DFT results

[hybrid DFT (HSE06)] SnMgPb₂S₄ [Pmm2] (remark: doubtful: it includes the strain energy of another functional's geometry): ΔE_f = -0.71 eV per atom
[DFT (LDA)] antifluorite Mg₂C: ΔE_f = 0.20 eV per atom
[hybrid DFT (HSE06)] Hg₃BeSe₂Te₂ [Cmm2] (remark: doubtful: it includes the strain energy of another functional's geometry): ΔE_f = -0.35 eV per atom
[DFT (r2SCAN)] Sc2SnGe [P21/m]: ΔE_f = -0.73 eV per atom
[r2SCAN+U] NiKIO₆ [P312]: ΔE_f = -0.87 eV per atom
[DFT (r2SCAN)] ZnCe₃S₆ [Cmc2₁]: ΔE_f = -2.02 eV per atom
[DFT (r2SCAN)] Zn₃Nb₂Y₄C₃ [C2/c]: ΔE_f = -0.46 eV per atom
[DFT (r2SCAN)] SrB₂F₈ [C2/m]: ΔE_f = -3.45 eV per atom; vs experimental value: SrB2F8 (phase not stated): formation enthalpy = -921 kcal/mol (298 K)
[DFT (r2SCAN)] Bi₃Ti₂Sb [Fmm2]: ΔE_f = -0.22 eV per atom
[hybrid DFT (HSE06)] Be₂CdMgTe₄ [P3m1]: ΔE_f = -0.55 eV per atom
[DFT (r2SCAN)] Pd₄Ca₃Si₄ [Immm]: ΔE_f = -0.81 eV per atom
[DFT (r2SCAN)] Co₅LiSe₈ [F4̄3m]: ΔE_f = -0.44 eV per atom